DFT results

crystal & space group & functional & remark & result \\
\hline
cubic IrSb & Fm$\bar{3}$m, no. 225 & DFT-PBEsol & without LO-TO splitting & highest phonon wavenumber at q = 0 (without LO–TO splitting) 99 cm⁻¹ \\
rhombohedral Ba$_2$ScBiO$_6$ & R$\bar{3}$, no. 148 & HSEsol & - & theoretical energy band gap 3.57 eV \\